crystal & symmetry & functional & elastic modulus c$_{46}$ [GPa] \\
\hline
SmTiO$_{3}$Cl & C2/m, no. 12 & r²SCAN & 2.7 \\